Simulation summary

| compound | space group | system | theory | result |
|---|---|---|---|---|
| hexagonal KPbAs | P63mc | - | r2SCAN+rVV10 | arsenic electric field gradient (V_zz) -7.60 ×10²¹ V/m²; As-site field-gradient asymmetry parameter 0.00; magnitude of the As quadrupole coupling constant 57.1 MHz; highest pure quadrupole resonance frequency of arsenic 28.6 MHz |
| Mg4CuAu5 | P4/mmm | - | DFT (r2SCAN) | cell volume per atom 17 Å3/atom |
| hexagonal Ba3NiRu2O9 | P63/mmc | (10-11)-oriented surface, terminated by a half-occupied layer of Ni, with Ba2O6 beneath, from the bulk band edges | r2SCAN+U | surface ionisation energy 4.6 eV |
| orthorhombic La6YMg2 | Fmmm | - | DFT (r2SCAN) | mean La Bader volume 36.2 Å3; mean Y Bader volume 34.8 Å3; mean Mg Bader volume 30.8 Å3 |